r2SCAN run on MnLa2BaSe5 in No. 140 finished: E_form = -2.06 eV/atom
r2SCAN run on hexagonal Laves phase Fe2Sc in No. 194 finished: E_form = -0.15 eV/atom
r2SCAN run on Al3V12C8 in No. 193 finished: E_form = -0.64 eV/atom
r2SCAN run on EuSeO3 in No. 62 finished: E_form = -1.99 eV/atom